## rock-salt baria (Fm-3m), O self-interstitial, Δμ at the growth limit of lowest defect ΔHf
r²SCAN with HSE06 band edges results
remark: further charges may be stable
formation energy with Fermi level at valence band top (charge 0): 0.78 eV
formation energy with Fermi level at valence band top (charge -1): 3.53 eV
formation energy with Fermi level at valence band top (charge -2): 5.18 eV

## ScHfAg4(101) (P4/mmm), 13.0 Å thin film
HSE results
work function: 4.28 eV

## RbCuZrTeS2 (Cmcm)
r²SCAN+rVV10 results
theoretical band gap with spin-orbit coupling: 0.00 eV

## CI2Se4 (Pna21), 4 GPa
HSE06+D3 results
theoretical smallest direct gap: 2.084 eV
hole mass (harmonic mean over directions): 1.427 m_e

## Sr3In(BO3)3 (R-3), T = 300 K
r²SCAN results
median free path (heat carriers): 17 nm
median speed (heat carriers): 2.9 km/s
median lifetime (heat carriers): 4.9 ps

## TeS2O8 (C2/m), conduction electrons
HSE06 + spin-orbit coupling results
Seebeck coefficient at 600 K (doping 1e+18 per cm³): -605 μV/K
Seebeck coefficient at 600 K (doping 1e+19 per cm³): -408 μV/K
Seebeck coefficient at 600 K (doping 1e+20 per cm³): -218 μV/K
Seebeck coefficient at 600 K (doping 1e+21 per cm³): -77 μV/K

## Sr4AsNTe (Cmcm)
r²SCAN+rVV10 results
hole mass (along c): 0.44 m_e
hole mass (along a): 0.45 m_e
hole mass (along b): 1.9 m_e

## alpha-SrCN2 (Pnma), Y on Sr's site
DD-RSH-CAM results
remark: further charges may be stable
transition level above valence band (+1/-1): 5.50 eV
transition level below conduction band (+1/-1): 0.90 eV

## WTi2VC4 (Pmm2)
HSE12s results
theoretical band gap: 0.00 eV

## Zr2CoSi2 (Immm)
GGA-PBEsol results
bulk modulus: 172 GPa

## V2SiO6 (Pnma)
r²SCAN+U results
formation energy: -2.66 eV/atom

## KCaRuCl6 (P-31c)
r²SCAN+rVV10 shifted to the HSE06 gap results
refractive index at 589 nm (across c): 1.84
refractive index at 589 nm (along c): 1.81

## RbNaInCl3 (P21/m)
r²SCAN+rVV10 results
theoretical least direct gap: 3.59 eV

## hambergite (Be2(BO3)(OH))
r²SCAN results
vibrational free energy (50 K): 146 meV/atom
vibrational free energy (100 K): 146 meV/atom
vibrational free energy (200 K): 143 meV/atom
vibrational free energy (298 K): 136 meV/atom
vibrational free energy (600 K): 91 meV/atom
vibrational free energy (1000 K): -14 meV/atom

## Ca2AgF6 (P-1)
r²SCAN results
rms displacement at 298 K (F, a): 0.110 Å
rms displacement at 298 K (F, b): 0.109 Å
rms displacement at 298 K (F, c): 0.102 Å

## K2NaBrF2 (P4/mmm)
r²SCAN results
hole mass (in the ab plane): 1.6 m_e

## YbMgH4 (Cmc21)
r²SCAN results
theoretical band gap: 0.30 eV

## CsLiSe (P-6m2)
GGA-PBEsol results
volume: 29.7 Å³/atom

## Ti2Ir2BiAs (Pm), N incorporated on the As sublattice, Wyckoff position 1a at (0.99, 0, 0.51), chemical potentials most favourable to the defect
r²SCAN with HSE06 band edges results
remark: further charges may be stable
formation energy with Fermi level in mid gap: 5.88 eV

## NbVO4 (P21/c)
r²SCAN+U results
electron mass (at 7° from a): 1.6 m_e
electron mass (at 7° from the normal to the ab plane): 9.5 m_e
electron mass (along b): 15 m_e

## TlMn(CO3)2 (P-1)
r²SCAN+U results
electron density of states mass: 15 m_e
effective density of conduction states at 300 K: 1.4e+21 per cm³
distance to the next conduction band of its spin: 2.09 eV
hole mass: 6.4 m_e
hole density of states mass: 6.4 m_e
effective density of valence states at 300 K: 4.1e+20 per cm³

## AgScP2S6 (P-31c)
r²SCAN+rVV10 and r²SCAN results
strongest infrared line: 566 cm-1
strongest infrared line's intensity: 2015 km/mol
total infrared intensity: 3846 km/mol
highest polar longitudinal frequency: 599 cm-1

## SrLaAl (P63/mmc)
r²SCAN results
interband ε2 (0.5 eV): 37
interband ε2 (0.75 eV): 30
interband ε2 (1 eV): 30
interband ε2 (1.25 eV): 39
interband ε2 (1.5 eV): 27
interband ε2 (2 eV): 18

## Na3In(PO4)2 (C2/m)
r²SCAN results
band edge's slope at 300 K (conduction edge at a fixed lattice): -0.59 meV/K
band edge's zero point shift (conduction edge at a fixed lattice): -254 meV
band edge's shift at 300 K (conduction edge at a fixed lattice): -363 meV